DFT results

DFT-PBEsol run on hexagonal (2H) AlN of thickness 6 µm and dopant concentration 1·10¹⁶ cm⁻³ finished: energy above the binaries = 0.0 meV per atom
linear response in PBEsol run on Pd2CdGa (P4/mmm) finished: electron-phonon coupling λ = 0.35
DFT-PBEsol run on Pd4Nb2Ba5 (P4/mmm) finished: net magnetic moment = 0.00 μB/atom
r2SCAN+rVV10 run on Tl5O2I (P21/m) finished: volume = 26.5 Å³/atom
DFT-r2SCAN run on Li2RhH3 (Immm) finished: density = 3.88 g/cm³, energy above competing phases = 17 meV/atom, cohesive energy = 3.03 eV/atom, states at Fermi level = 0.10 per eV per atom
DFT-r2SCAN run on RbAu2 (Fd-3m) finished: density = 11.10 g/cm³, energy above competing phases = 90 meV/atom, cohesive energy = 2.76 eV/atom, states at Fermi level = 0.30 per eV per atom
DFT-PBEsol run on TiWRuC (P-6m2), on the lattice of HfWRuC finished: density of states within about 0.2 eV of the Fermi level = 0.590 states/eV per atom
DFT-HSE06 run on MoO2Cl2 (Fmm2) finished: computed least direct gap = 3.54 eV
DFT-HSE06 run on BeHgS2 (I-42d) finished: computed least direct gap = 2.49 eV
a learned potential, at 300 K with vibrations, on a structure that the potential relaxed and DFT didn't run on GaNb4ScSi3 (P-1) finished: volume at 300 K with vibrations by a learned potential = 16.44 Å³ per atom
DFT-PBEsol run on B1 LaS finished: lattice constant a = 5.805 Å, density = 5.805 g/cm³, mean distance to the nearest neighbour = 2.903 Å, shortest distance from La to its first shell of neighbours = 2.903 Å, longest distance from La to its first shell of neighbours = 2.903 Å; vs measured: a = 5.84 Å (rock-salt), density 5.61 g/cm³ (cubic, 298 K)
MACE-MPA-0 (machine-learned potential) run on TiP-type ZrAs, +3.6% (0001) biaxial strain finished: energy relative to the unstrained cell = 24.48 meV/atom, mean in-plane stress, positive in tension = 5.051 GPa